Computed values

PrYO3 (Pnma) was studied in r²SCAN, where its unit cell volume equals 301.4 Å³ and its number of formula units Z equals 4.
Mg3Pd3Ga2 (Cmcm, #63) was studied in r²SCAN, where its conventional cell volume (Z = 4) equals 545.0 Å³ and its volume per atom equals 17.03 Å³.
Within r²SCAN, antifluorite Mg2Si is found to have a unit cell volume of 253.4 Å³, a number of formula units Z of 4 and a volume per atom of 21.11 Å³.
RuPd (R-3m, #166) was studied in HISS, where its conventional cell volume (hexagonal axes, 6 atoms) equals 82.89 Å³ and its volume per atom equals 13.82 Å³.
Within r²SCAN, LiTbW2O8 (P2/c, #13) is found to have a cell volume of 291.6 Å³ and a number of atoms in the cell of 24.
MoPt2-type WPt2 was studied in GGA-PBEsol, where its volume of the conventional unit cell (6 atoms) equals 89.82 Å³.
Within r2SCAN+rVV10, Si2(OH)3F5 (P1, #1) is found to have a unit cell volume of 104.5 Å³ and a number of atoms in the cell of 13.
Within r2SCAN+D3(BJ), Ca2In2S5 (P-3m1) is found to have a unit-cell volume of 223.9 Å³ and a number of atoms in the cell of 9.
Within PET-MAD-S 1.6+D3(BJ) (machine-learned potential), ordered Mg0.75Zn0.25I2 (P-3m1, #164) is found to have a unit cell volume of 397.9 Å³ and a number of atoms in the cell of 12.
Within GGA-PBEsol, Ti4Ga3 (P6/mmm, #191) is found to have a volume of the conventional unit cell (Z = 1) of 106.8 Å³ and a volume per atom of 15.25 Å³.
Sc2Co3Ga (P63/mmc) was studied in PET-OMat-S (machine-learned potential) (remark: doubtful: it relaxed to a cell whose proportions differ from the given one's by over 8%), where its unit cell volume equals 171.1 Å³, its number of atoms in the cell equals 12 and its volume per atom equals 14.26 Å³.
Within GGA-PBEsol, Mg4SnSi (P4/mmm) is found to have a cell volume V of 139.3 Å³, a number of atoms in the cell of 6 and a volume per atom of 23.22 Å³.
Within r2SCANh, NaTiOF3 (Cmc21) is found to have a volume of the conventional unit cell of 317.0 Å³ and a number of formula units Z of 4.
Within GGA-PBEsol, Rh7Ag (Fm-3m, #225) is found to have a conventional cell volume of 443.4 Å³, a number of formula units Z of 4 and a volume per atom of 13.86 Å³.
Hf2NiAl3 (R-3m) was studied in PET-OMat-S (machine-learned potential), where its unit cell volume (hexagonal axes, 18 atoms) equals 292.7 Å³ and its volume per atom equals 16.26 Å³.
Within r²SCAN, IrVO3 (P-31m) is found to have a cell volume V of 825.6 Å³ and a number of atoms in the cell of 80.
Within r2SCAN+rVV10, USi3O9 (P-6c2, #188) is found to have a unit cell volume (26 atoms) of 421.7 Å³ and a volume per atom of 16.22 Å³.
Within r2SCAN+rVV10, BaMgBiSb (I4/mmm, #139) is found to have a conventional cell volume (16 atoms) of 527.0 Å³.
La2OCl4 (P21/m) was studied in r²SCAN, where its unit cell volume equals 331.1 Å³ and its number of atoms in the cell equals 14.
InWO (R-3m, #166) was studied in r²SCAN, where its unit-cell volume (hexagonal axes, Z = 6) equals 296.8 Å³.
WTiMo2Te8 (Pmm2, #25) was studied in r2SCAN+rVV10, where its unit cell volume equals 312.7 Å³ and its number of formula units Z equals 1.
MgFeBr4 (R-3m, #166) was studied in r2SCAN+rVV10, where its volume of the unit cell (hexagonal axes) equals 463.3 Å³ and its number of formula units Z equals 3.
stibioclaudetite (SbAsO3) (P21/c) was studied in r2SCAN+rVV10, where its unit cell volume (Z = 4) equals 317.2 Å³ and its volume per atom equals 15.86 Å³.
Sr2GaSnS5 (Cmc21, #36) was studied in r²SCAN, where its cell volume V (36 atoms) equals 857.9 Å³.
Within MACE-MPA-0 (machine-learned potential), Mg3BN3 (P4/mmm, #123) is found to have a volume of the unit cell (7 atoms) of 76.30 Å³.
Within GGA-PBEsol, Heusler TiPd2Al (Fm-3m, #225) is found to have a cell volume V (16 atoms) of 235.9 Å³.
CoAs (Cmc21, #36) was studied in PET-OMat-S (machine-learned potential), where its unit-cell volume equals 333.0 Å³, its number of atoms in the cell equals 24 and its volume per atom equals 13.88 Å³.
Within r²SCAN, YbPtIn2 (Cmcm, #63) is found to have a volume of the conventional unit cell of 356.2 Å³ and a number of atoms in the cell of 16.
Within r2SCAN+rVV10, ZnMoN2 (P63/mmc, #194) is found to have a volume of the unit cell of 77.61 Å³ and a number of atoms in the cell of 8.
Within r²SCAN, Y5O4F7 (Aea2, #41) is found to have a volume of the unit cell of 1659 Å³, a number of atoms in the cell of 128 and a volume per atom of 12.96 Å³.
Ba3Ni2O5F2 (I4/mmm) was studied in PBE+U, where its unit cell volume equals 361.4 Å³, its number of atoms in the cell equals 24 and its volume per atom equals 15.06 Å³.
Within LDA, Ag2GeSiS4 (Fmm2) is found to have a volume of the unit cell of 645.3 Å³ and a number of atoms in the cell of 32.